1. trigonal Pb₂Fe(CN)₆ (space group P3̄): r2SCAN+rVV10 volume per atom 15.4 Å³/atom